First-principles data

As1 Ge1 Se1 (C2/m, No. 12) | GW (G0W0 from r2SCAN) | theoretical band gap 1.3 eV
CsCaSb (P4/nmm), on the lattice of CsSrSb | HSE | theoretical band gap 1.8 eV
Cu2 Fe1 Pb1 Te4 (I-42m, No. 121) | HSE | theoretical band gap 0.0 eV
Mo3 Nb4 Ru2 (P-3m1, No. 164) | r²SCAN | theoretical band gap 0.0 eV
F12 K2 Na1 V3 (R-3, No. 148) | HSE | theoretical band gap 3.2 eV
KTbMo2O8 (Pbcn) | HSE (remark: 4f levels left out) | theoretical band gap 5.0 eV
Ag1 Ga1 S5 Zn3 (P1, No. 1) | HSE | theoretical band gap 2.9 eV
YMg3Ga2 (P-62m) | r²SCAN | theoretical band gap 0.0 eV
Nb1 S3 Se1 Sn1 (Pm, No. 6) | r2SCAN+rVV10 | theoretical band gap 0.0 eV
Ca3 Ga3 O14 Si2 Ta1 (P321, No. 150) | HSEsol | theoretical band gap 5.9 eV
N5 Ta3 V1 Zr1 (P3m1, No. 156), at the lattice parameters of Ta3NbVN5 | HISS | theoretical band gap 0.0 eV
In3 Sn1 Sr1 (Cmcm, No. 63) | r²SCAN | theoretical band gap 0.0 eV
In2 O5 Ti1 (Pnma, No. 62) | HSE | theoretical band gap 2.9 eV
MgZnSe2 (I-42d) | GW (G0W0 from r2SCAN) | theoretical band gap 3.7 eV
ordered Ba0.5Sr0.5O2 (Cmmm, No. 65), biaxial ε∥ = -1%, (100) plane | GGA-PBEsol | theoretical band gap 2.4 eV
La2CuAl (Imm2) | r²SCAN | theoretical band gap 0.0 eV
Ag1 Au2 P1 S4 (I222, No. 23) | HSE | theoretical band gap 2.0 eV
C13H10Cl5NO (P-1, No. 2) | HSE | theoretical band gap 4.3 eV
wurtzite-derived Mg2SbN3 | HSE | theoretical band gap 2.7 eV
O6 Sr3 Ti2 (I4/mmm, No. 139) | r2SCAN+SOC | theoretical band gap 0.0 eV
Bi4 O18 Sr2 Ti5 (P1, No. 1) | r²SCAN | theoretical band gap 2.7 eV
Pb7LaGdTh7Cl48 (P3) | r2SCAN+rVV10 | theoretical band gap 3.6 eV
Cr1 Te2 (P63mc, No. 186) | HSE | theoretical band gap 0.0 eV
Ni1 Si3 Ta1 (P2/m, No. 10) | HSE | theoretical band gap 0.0 eV
RbBe4As3 (P4/mmm), on the lattice of KBe4As3 | GW (G0W0 from HSE06) | theoretical band gap 1.3 eV
Cs2NbSeBr5 (I4mm) | HSE | theoretical band gap 2.2 eV
Eu1 I1 O1 (P4/nmm, No. 129) | HSE | theoretical band gap 1.3 eV
B3 C2 Li2 N1 (Cmcm, No. 63) | HSE | theoretical band gap 1.9 eV
Al1 Cu1 Mg2 Se4 (I-42m, No. 121) | HSE | theoretical band gap 2.8 eV
C5H9NO3S (P-1, No. 2) | r2SCAN+rVV10 | theoretical band gap 2.8 eV
Au1 Ba3 Zn3 (C2/m, No. 12) | r²SCAN | theoretical band gap 0.0 eV
O7 Ti2 V2 (C2/m, No. 12) | HSE | theoretical band gap 3.0 eV